Simulation summary

Formula & Symmetry & Theory & Remark & Result \\
\hline
Zn2MnF6 & R3 & r2SCAN+U & - & pressure derivative of the band gap 3.5 meV/GPa; computed band gap volume deformation potential -0.20 eV; computed rate of change of the minimum vertical gap with the natural logarithm of volume -0.20 eV; slope of ln(magnetic moment) vs. ln(volume) 0.00; B 58.7 GPa \\
AlGaMnO₄ & Cmcm, orthorhombic & r2SCAN+U & - & pressure derivative of the band gap -20.0 meV/GPa; computed band gap volume deformation potential 2.95 eV; computed rate of change of the minimum vertical gap with the natural logarithm of volume 2.96 eV; slope of ln(magnetic moment) vs. ln(volume) 0.07; B 147 GPa \\
Se₃Y & C2, monoclinic & r2SCAN+rVV10 & - & pressure derivative of the band gap -91.3 meV/GPa; computed band gap volume deformation potential 3.08 eV; B 33.7 GPa \\
AgGaSSe & I2₁2₁2₁, orthorhombic & r²SCAN & - & pressure derivative of the band gap 55.2 meV/GPa; computed band gap volume deformation potential -3.39 eV; computed rate of change of the minimum vertical gap with the natural logarithm of volume -3.39 eV; B 61.4 GPa \\
MgSb & Pbca, orthorhombic & r2SCAN+rVV10 & - & pressure derivative of the band gap -20.3 meV/GPa; computed band gap volume deformation potential 0.92 eV; computed rate of change of the minimum vertical gap with the natural logarithm of volume 0.82 eV; B 45.3 GPa \\
BeHgTe₂ & Pna2₁, orthorhombic & r2SCAN+rVV10 & - & pressure derivative of the band gap 26.8 meV/GPa; computed band gap volume deformation potential -1.38 eV; computed rate of change of the minimum vertical gap with the natural logarithm of volume -1.38 eV; B 51.3 GPa \\
vanadium(III) oxyfluoride (VOF) & Ama2, orthorhombic & r2SCAN+U & - & pressure derivative of the band gap -8.0 meV/GPa; computed band gap volume deformation potential 1.32 eV; computed rate of change of the minimum vertical gap with the natural logarithm of volume 1.32 eV; slope of ln(magnetic moment) vs. ln(volume) 0.15; B 166 GPa \\
CsPrS2 & R-3m & r2SCAN+rVV10 & 4f levels left out & pressure derivative of the band gap -39.9 meV/GPa; computed band gap volume deformation potential 1.72 eV; computed rate of change of the minimum vertical gap with the natural logarithm of volume 1.87 eV; B 43.2 GPa \\
lead hydroxybromide (Pb(OH)Br) & Pnma, orthorhombic & r²SCAN & - & pressure derivative of the band gap -14.7 meV/GPa; computed band gap volume deformation potential 0.44 eV; computed rate of change of the minimum vertical gap with the natural logarithm of volume 0.05 eV; B 30.1 GPa \\
FeHfO₆Sb & P4₂nm, tetragonal & r2SCAN+U & - & pressure derivative of the band gap 17.1 meV/GPa; computed band gap volume deformation potential -3.58 eV; computed rate of change of the minimum vertical gap with the natural logarithm of volume -3.54 eV; slope of ln(magnetic moment) vs. ln(volume) 0.03; B 209 GPa \\
B₂MnO₁₆S₄ & P2₁/c, monoclinic & r2SCAN+U & - & pressure derivative of the band gap -65.6 meV/GPa; computed band gap volume deformation potential 2.10 eV; computed rate of change of the minimum vertical gap with the natural logarithm of volume 2.03 eV; slope of ln(magnetic moment) vs. ln(volume) 0.01; B 32.0 GPa \\
C₃K₂LiN₃S₃ & Pna2₁, orthorhombic & r²SCAN & - & pressure derivative of the band gap -75.4 meV/GPa; computed band gap volume deformation potential 1.29 eV; computed rate of change of the minimum vertical gap with the natural logarithm of volume 1.18 eV; B 17.1 GPa \\